| compound | space group | system | method | remark | result |
|---|---|---|---|---|---|
| Mn2PtPdNi2 | P4/mmm | at 4 GPa | DFT (PBEsol) | - | DOS within ~0.2 eV of E_F 1.087 states/eV per atom; degree of spin polarisation around E_F -13.28 %; maximum spin magnetic moment on a single atom 3.513 μB; local orbital moment on the most magnetic species 0.006 μB |
| Nb4Ir3Pt | P2/m | at 7.5 GPa | DFT (r2SCAN) | - | DOS within ~0.2 eV of E_F 0.747 states/eV per atom |
| MoCo3 | P63/mmc | on the lattice of MoRh3 | DFT-LDA | - | DOS within ~0.2 eV of E_F 1.016 states/eV per atom; degree of spin polarisation around E_F -15.33 %; maximum spin magnetic moment on a single atom 0.438 μB |
| HfSeTe | P3m1 | under biaxial strain of +1% in the (0001) plane | DFT-LDA | - | DOS within ~0.2 eV of E_F 0.249 states/eV per atom; average band velocity magnitude at E_F 4.232 10⁵ m/s; mean in-plane stress σ_∥ (positive = tensile) 1.014 GPa |
| CdSn2Se2Te | I4/mmm | - | WC | - | DOS within ~0.2 eV of E_F 0.227 states/eV per atom |
| SrMgAg5 | I-4m2 | - | DFT (PBEsol) | - | DOS within ~0.2 eV of E_F 0.395 states/eV per atom |
| YPdZnGe2 | I-4m2 | - | DFT (r2SCAN) | - | DOS within ~0.2 eV of E_F 0.198 states/eV per atom |
| Y2CuZnAs2O2 | P-4m2 | +2.4% biaxial strain in the (110) plane | DFT (PBEsol) | - | DOS within ~0.2 eV of E_F 0.182 states/eV per atom; strain energy E_s 8.661 meV per atom; mean in-plane stress σ_∥ (positive = tensile) 3.401 GPa |
| La2Ni2Al | Immm | - | DFT (PBEsol) | - | DOS within ~0.2 eV of E_F 0.798 states/eV per atom |
| LaHf2Ga2 | I4/mmm | - | rVV10 | - | DOS within ~0.2 eV of E_F 1.182 states/eV per atom |
| Li2CdSb | Fm-3m | - | DFT (PBEsol) | - | DOS within ~0.2 eV of E_F 0.268 states/eV per atom |
| ordered In0.75Ga0.25Bi | P-4m2 | - | HSEsol | - | DOS within ~0.2 eV of E_F 0.030 states/eV per atom |
| NiIn5 | P4/mmm | - | vdW-DF3-opt2 | - | DOS within ~0.2 eV of E_F 0.542 states/eV per atom |
| Ta3W2V | P4/mmm | - | DFT-LDA | - | DOS within ~0.2 eV of E_F 1.071 states/eV per atom |
| BaCo2GeP | I4mm | - | DFT (PBEsol) | - | DOS within ~0.2 eV of E_F 0.527 states/eV per atom; Hill-averaged shear modulus G_H 53.12 GPa; isotropic Young's modulus in the Voigt–Reuss–Hill (VRH) scheme 132.3 GPa; C11 165.2 GPa; C12 53.13 GPa; C13 62.00 GPa |
| Cu8Sb | - | (110) film, about 11 Å thick | DFT (PBEsol) | - | DOS within ~0.2 eV of E_F 0.311 states/eV per atom |
| LaPdZnGe2 | I-4m2 | - | DFT (r2SCAN) | - | DOS within ~0.2 eV of E_F 0.243 states/eV per atom |
| PtCdAgZn | P4mm | - | hybrid DFT (HSE06) | doubtful: it relaxed to a cell whose proportions differ from the given one's by over 8% | DOS within ~0.2 eV of E_F 0.259 states/eV per atom; average band velocity magnitude at E_F 10.55 10⁵ m/s |
| W2IrPt | I4/mmm | - | HSE12s | - | DOS within ~0.2 eV of E_F 0.479 states/eV per atom; average band velocity magnitude at E_F 6.209 10⁵ m/s |
| ScPt2Sn | Cmcm | in the unit cell of ScPt2Ge | DFT (PBEsol) | - | DOS within ~0.2 eV of E_F 0.259 states/eV per atom |
| Ti2AlN | P6_3/mmc | uniaxially strained by -2% along [1-100] | DFT (PBEsol) | - | DOS within ~0.2 eV of E_F 0.457 states/eV per atom; strain energy E_s 4.955 meV per atom; longitudinal stress in uniaxial tension (+) or compression (−) -6.158 GPa |
| Pb2CdSnTe4 | P4mm | under biaxial strain of -2.4% in the (110) plane | optPBE-vdW | - | DOS within ~0.2 eV of E_F 0.112 states/eV per atom; strain energy E_s 14.23 meV per atom; mean in-plane stress σ_∥ (positive = tensile) -2.948 GPa |
| ZrRh | Pm-3m | - | DFT-LDA | - | DOS within ~0.2 eV of E_F 0.901 states/eV per atom; average band velocity magnitude at E_F 5.703 10⁵ m/s |
| Ta2VSi2 | P4/mbm | - | r²SCAN+SOC | - | DOS within ~0.2 eV of E_F 0.629 states/eV per atom |
| WSi | P4/nmm | - | WC | - | DOS within ~0.2 eV of E_F 0.240 states/eV per atom; average band velocity magnitude at E_F 4.791 10⁵ m/s |
| (110) TiNbVIr surface | F-43m | 13.1-Å-thick slab | r²SCAN+SOC | - | DOS within ~0.2 eV of E_F 0.797 states/eV per atom |
| Hf3Zn5 | Pmmm | - | DFT (r2SCAN) | - | DOS within ~0.2 eV of E_F 0.579 states/eV per atom |
| ordered Mo0.5W0.5Ge2 | Cmmm | - | DFT (PBEsol) | - | DOS within ~0.2 eV of E_F 0.267 states/eV per atom |
| MnNi3Ga | - | (110)-oriented film, film thickness ~8 Å, plane indexed on the ordered lattice, Pd replacing the outermost Ni atoms | HISS | - | DOS within ~0.2 eV of E_F 0.228 states/eV per atom; degree of spin polarisation around E_F 2.84 %; maximum spin magnetic moment on a single atom 4.215 μB |
| (001) Fe2Ir surface | Cmcm | 10.1-Å-thick slab | DFT (PBEsol) | not the ground state; doubtful | DOS within ~0.2 eV of E_F 1.198 states/eV per atom; degree of spin polarisation around E_F -9.02 %; maximum spin magnetic moment on a single atom 2.402 μB |
| HfAgGa | P-6m2 | - | mBEEF | - | DOS within ~0.2 eV of E_F 0.520 states/eV per atom; average band velocity magnitude at E_F 4.794 10⁵ m/s |
| InGa3AsSb3 | P3m1 | in the unit cell of InGa3PSb3 | r²SCAN-L | - | DOS within ~0.2 eV of E_F 0.053 states/eV per atom |